Calculated properties

Q: What does r2SCAN shifted to the HSE06 gap give for YRuF6 [C2/m]?
A: The calculated absorption edge offset above Eg is 0.17 eV, the direct absorption onset at α = 10 μm⁻¹ is 7.18 eV, the optical absorption coefficient for vertical transitions at a wavelength of 589 nm is 0.00 per μm and the ideal solar conversion efficiency of a 0.5 micron thick PV cell without phonon-assisted absorption is 2.2 %.

Q: What does HSE06 hybrid DFT give for Al2TiO5 [Pnnm]?
A: The calculated bandgap energy is 5.55 eV.

Q: What does r2SCAN meta-GGA give for the (11-20) surface of Na12Sr2Ca(CN2)9 [P-3m1] (remark: perhaps lowered by a distortion)?
A: The E_surf is 0.79 J m⁻².

Task: estimate the HSE06 hybrid DFT result for tungsten incorporated on the indium sublattice next to carbon incorporated on the oxygen sublattice in bixbyite In2O3 (remark: a level of C_O–W_In may be missing; shallow levels aren't counted).
Answer: lowest charge at which the defect is stable 1 e

Task: estimate the r2SCAN+rVV10 with HSE06 band edges result for Cu on Hg's site in CuHg2AlTe4 [Pmn21] (in the growth that favours it most).
Answer: formation energy in the 0 charge state with the Fermi level at the valence band maximum 0.43 eV and formation energy in the -1 charge state with the Fermi level at the valence band maximum 0.46 eV

Task: estimate the r2SCAN+U result for Rb2Ni3RhF12 [R-3m].
Answer: Drude plasma frequency 0.74 eV, Fermi-surface rms average of vF 0.75 ×10⁵ m/s, interconnect figure of merit ρλ 81.5 ×10⁻¹⁶ Ω m², smallest principal plasma frequency 0.58 eV, largest principal value of ωp 0.80 eV and product of bulk resistivity and mean free path (ρ0λ) along the optimal axis 80.9 ×10⁻¹⁶ Ω m²

Task: estimate the r2SCAN meta-GGA result for SrAg6Ga2 [P4/mmm].
Answer: modulus of elasticity in shear 19.0 GPa, elastic modulus (E) 52.5 GPa, Poisson ratio 0.38, mass per unit volume 8.16 g/cm^3, bulk modulus of elasticity 69.6 GPa and AU 8.6

Task: estimate the PET-OMat-S (machine-learned potential) result for WC-type MoN [P-6m2] (remark: without LO-TO splitting).
Answer: highest Γ-point phonon frequency 425 1/cm

Task: estimate the HSE06 hybrid DFT result for TaNbAsSb [Pmm2].
Answer: volume 19.0 Å3/atom

Q: What does r2SCAN shifted to the HSE06 gap with spin–orbit coupling give for AlPoCl [Pnnm]?
A: The a-axis refractive index at 589 nm is 2.57, the refractive index for 589 nm light polarised parallel to the b-axis is 2.37 and the nc(589 nm) is 2.96.

Q: What does r2SCAN meta-GGA give for the (310) cubic SrMoO3 surface [Pm-3m] (top layer Sr (out of SrMoO), then a half-occupied layer of O and SrMoO)?
A: The work function is 2.28 eV.

Q: What does r2SCAN+U give for NaAg3Bi2Ni4V6O24 [I212121]?
A: The heat of formation is -1.82 eV/atom.

Task: estimate the r2SCAN with spin–orbit coupling result for Fe2B [Fddd].
Answer: spin-only magnetisation 1.99 T
In experiments on Fe2B (tetragonal, I4/mcm), the saturation magnetisation is 1.596 T (293 K).

Q: What does DFT (PBEsol) give for Ba4SeTe3 [Cmmm] (remark: doubtful)?
A: The electron effective mass is 0.36 mₑ.

Q: What does r2SCAN meta-GGA give for Lu3Rh9Sn3Si2 [P-62m]?
A: The lightness (L*) is 78, the CIELAB a* is -1, the colour coordinate b* is 5 and the C*ab is 5.

Task: estimate the r2SCAN meta-GGA result for La2CoRh3As4 [P-4m2].
Answer: mean La Bader volume 20.8 Å^3, mean Co Bader volume 13.9 Å^3, mean Rh Bader volume 18.4 Å^3 and mean As Bader volume 18.4 Å^3

Q: What does HSE06 hybrid DFT give for tin incorporated on the antimony sublattice in half-Heusler TbPtSb (remark: 4f levels left out)?
A: The (0/-) acceptor level above the valence band is 0.01 eV and the (0/-) acceptor level below the conduction band is 0.80 eV.

Q: What does HSE06 hybrid DFT give for Mg3Sn3S2Se4 [P-3m1] (remark: doubtful: it includes the strain energy of another functional's geometry)?
A: The heat of formation is -0.87 eV/atom.

Task: estimate the r2SCAN+rVV10 shifted to the HSE06 gap result for ZnSb2O3Cl2 [Pnma].
Answer: static refractive index n(0) 2.00, electronic part of the relative permittivity (εel) 3.98, index of refraction n for 589 nm light 2.05, zero-frequency electronic birefringence Δn(0) 0.040, birefringence at a wavelength of 589 nm 0.046 and V-number 27

Task: estimate the TM result for aluminum incorporated on the zinc sublattice (site 4 of 5) in MgHg2Zn5S8 [P3m1] (1 in 15).
Answer: calculated maximum gap around the Fermi energy 0.609 eV and calculated electronic gap between occupied and empty levels 0.000 eV

Task: estimate the r2SCAN meta-GGA result for Mn2PdZn3 [P4/mmm].
Answer: volume 14.1 Å3/atom

Task: estimate the DFT (PBEsol) result for Gd3Ni3AlGa2 [Amm2].
Answer: density of states within about 0.4 eV of the Fermi energy 0.718 states/eV per atom, spin polarization P close to the Fermi level -1.20 %, highest spin moment of any atom 6.812 μ_B and formation energy referenced to the P-62m phases of GdNiAl and GdNiGa -2.763 meV/atom

Task: estimate the r2SCAN+rVV10 result for C9H21O4P [P63].
Answer: convex hull distance ΔE_hull 126 meV/atom, cohesive energy 4.23 eV/atom and mass per unit volume 1.34 g/cm^3

Task: estimate the r2SCAN meta-GGA result for Zr2AuC [Cmcm].
Answer: lightness (L*) 73, CIELAB a* 1, colour coordinate b* 2 and C*ab 3